First-principles data

[r²SCAN] Sr2MnPt4Sb3 [P-4m2]: magnetization M = 0.00 μ_B/atom
[PBEsol+SOC] Au2PdCuIn2 [P-4m2]: DOS near E_F (about ±0.2 eV) = 0.366 states/eV per atom